Calculated properties

| Compound | Symmetry | Functional | Result |
|---|---|---|---|
| Ta4SnAs5 | C2/m | r2SCAN+rVV10 | unit cell volume 2968 Å³; number of formula units Z 16 |
| In4Sb3AsSn4S4 | R3m | r²SCAN | volume of the unit cell (hexagonal axes, 48 atoms) 1441 Å³ |
| Ga2TeSe | P-3m1, trigonal | PET-OMAD-S+D3(BJ) (machine-learned potential) | volume of the unit cell 203.1 Å³; number of atoms in the cell 8 |
| Na2TlPS4 | I-42m, tetragonal | BEEF-vdW | unit cell volume 417.6 Å³; number of atoms in the cell 16; volume per atom 26.10 Å³ |